We ran r2SCAN+U on LiCrCl3 (space group Cc) and found that its ρ is 2.71 g/cc.

We ran DFT-r2SCAN on monoclinic silver ruthenium fluoride AgRuF7 (space group C2) and found that its ρ is 3.70 g/cc, its energy relative to competing phases is 37 meV per atom and its cohesion energy is 3.42 eV per atom.